Computed values

According to DFT (PBEsol), orthorhombic LaY₅IrSe₂ in Amm2 has a cell volume V of 437.4 Å³, a number of formula units Z of 2 and a volume per atom of 24.30 Å³.